With SOGGA, we obtain for tetragonal GaAgZr2 in P4/mmm a unit cell volume (Z = 1) of 73.50 Å³.